Task: estimate the hybrid DFT (HSE06) result for the (010) surface of Ca2MnVO6 (P21/m) (ending in Ca2O2 over 2 O, from the bulk band edges).
Answer: surface ionization energy 3.67 eV

Q: What does DFT (r2SCAN) give for a (001)-oriented Pr(HF)(BF4)2F surface (P2_1/m, monoclinic) (half a plane of F termination above F, from the bulk band edges) (remark: 4f levels left out)?
A: The surface ionization energy is 11.30 eV.

Task: estimate the hybrid DFT (HSE06) result for a (100)-oriented DyMoB4 surface (Pbam, orthorhombic) (B (out of DyMoB) termination above B, DyMoB (out of DyMoB2) and B, from the bulk band edges) (remark: 4f levels left out).
Answer: surface ionization energy 4.64 eV

Task: estimate the DFT (r2SCAN) result for a (10-1)-oriented YSc5N6 surface (C2/m, monoclinic) (YSc5N6 termination above YSc5N6, from the bulk band edges).
Answer: surface ionization energy 3.63 eV

Q: What does hybrid DFT (HSE06) give for the (100) surface of SrCaZnAsP (Cmc21) (ending in SrCaZnAsP over SrCaZnAsP, from the bulk band edges)?
A: The surface ionization energy is 4.09 eV.

Q: What does DFT (r2SCAN) give for a (101)-oriented Sr3Al2P4 surface (C2/c, monoclinic)?
A: The surface ionization energy is 3.87 eV.

Q: What does DFT (LDA) give for a (001)-oriented Tl2CdGeS4 surface (I-42m, tetragonal) (6.5 Å film)?
A: The surface ionization energy is 5.59 eV.

Task: estimate the hybrid DFT (HSE06) result for a (100)-oriented BaZrSiO5 surface (C2/c, monoclinic) (O termination above O and BaZrSiO, from the bulk band edges).
Answer: surface ionization energy 6.93 eV

Task: estimate the hybrid DFT (HSE06) result for a (001)-oriented palladium(II) oxychloride surface (I4_1/amd, tetragonal) (half a plane of Pd termination above Cl, from the bulk band edges).
Answer: surface ionization energy 8.07 eV

Task: estimate the HSE12s result for a (11-20)-oriented UCu2As2 surface (P-3m1, trigonal) (4.0 Å film).
Answer: surface ionization energy 4.12 eV

Q: What does hybrid DFT (HSE06) give for a (40-1)-oriented SrSe2F10 surface (C2/c, monoclinic) (half a plane of F termination above SeF, F, F, half a plane of F, Sr, 2 F, F, F, SeF, SeF, F, F, 2 F and Sr, from the bulk band edges)?
A: The surface ionization energy is 9.00 eV.

Q: What does hybrid DFT (HSE06) give for the (11-1) surface of K4Ge(P2S6)2 (C2/c) (ending in S over half a plane of K, S, S and K, from the bulk band edges)?
A: The surface ionization energy is 5.87 eV.